LDA run on AgAlGe [F-43m] finished: lowest zone-center optical phonon frequency (negative if imaginary) = 118.9 cm^-1
r2SCAN run on cubic ScZrCo2 intermetallic [Fm-3m] finished: magnetic moment per atom = 0.30 μB per atom
r2SCAN+rVV10+SOC run on Pb2Sn2SeS2Te [Amm2] finished: enthalpy of formation = -0.48 eV atom⁻¹
r2SCAN+U run on NiV3O8 [C2] finished: mean Ni spin moment together with the spin it induces in its surroundings = 2 Bohr magnetons
HSE06 run on tetragonal Sc4Sb2PSe [P4/mmm] finished: C33 = 187.5 GPa, C44 = 40.03 GPa, νH = 0.237, polycrystalline longitudinal sound velocity = 5.563 km/s, polycrystalline transverse sound velocity = 3.267 km/s, elastic-constant Debye temperature TD = 382.4 K
r2SCAN run on orthorhombic palladium bismuth telluride (Pd6Bi2Te) [Immm] finished: Re(ε) at 633 nm = 0.21, optical dielectric constant (imaginary part, 633 nm) = 16
r2SCAN run on monoclinic rubidium holmium erbium oxide (Rb3Ho2ErO6) [C2/m] (remark: 4f levels left out) finished: E_above_hull = 2 meV atom⁻¹, density ρ = 7.02 g/cc
HSE06 run on BaMoxSn1−xO3 (x = 0.25) [Pm-3m], chemically disordered alloy finished: theoretical band gap Eg = 1.27 eV